DFT results

A (010) slab of Ag2FeLa5 (~12 Å thick, indexed on the ordered crystal's axes, outermost La replaced by Ce) was studied in DFT-LDA, where its theoretical band-gap energy equals 0.0 eV.
Experiment gives CdSiAs2 (I-42d) a band gap of 1.55 eV (chalcopyrite, 298 K, direct). chalcopyrite cadmium silicon arsenide (space group I-42d, tetragonal) was studied in HSE06 hybrid DFT, where its theoretical band-gap energy equals 1.4 eV.
Within HSE06 hybrid DFT, K2NiF6 (space group R-3m) is found to have a theoretical band-gap energy of 4.3 eV.
Ca3Al2P4 (space group C2/c) was studied in HSE06 hybrid DFT, where its theoretical band-gap energy equals 1.9 eV.
CuNa2F4 (space group P21/c, monoclinic) was studied in HSE06 hybrid DFT, where its theoretical band-gap energy equals 5.0 eV.
V2KBr6 (space group C2/m, monoclinic) was studied in HSE06 hybrid DFT, where its theoretical band-gap energy equals 1.1 eV.
Cr3ScO9 (space group Cc, monoclinic) was studied in HSE06 hybrid DFT, where its theoretical band-gap energy equals 2.3 eV.
Within HSEsol, a (10-11) slab of PbLi2Na2Sb2 (~8 Å thick, indexed on the ordered crystal's axes, outermost Li replaced by In) is found to have a theoretical band-gap energy of 0.8 eV.
Sn2NbS3Se3 (space group R3, rhombohedral) (P = 6 GPa) was studied in HSE06 hybrid DFT, where its theoretical band-gap energy equals 0.0 eV.
zincblende cobalt mononitride (-2% (110) biaxial strain) was studied in PBEsol+DMFT, where its theoretical band-gap energy equals 0.0 eV.
Al2CuAgS4 (space group I-42m, tetragonal) was studied in HISS, where its theoretical band-gap energy equals 3.3 eV.
Within r²SCAN+rVV10, PaPbKS4 (space group Imma, orthorhombic) is found to have a theoretical band-gap energy of 1.8 eV.
TlCrHfSe4 (space group P2/m) was studied in HSE06 hybrid DFT, where its theoretical band-gap energy equals 1.2 eV.
ordered TaTe1.5Se0.5 (space group P-6m2, hexagonal) was studied in HSE06 hybrid DFT, where its theoretical band-gap energy equals 0.0 eV.
Re3WON7H4 (space group Pm, monoclinic) was studied in r²SCAN+rVV10, where its theoretical band-gap energy equals 0.3 eV.
Within r²SCAN+rVV10, Pb3Ge5Br16 (space group Cm, monoclinic) is found to have a theoretical band-gap energy of 2.7 eV.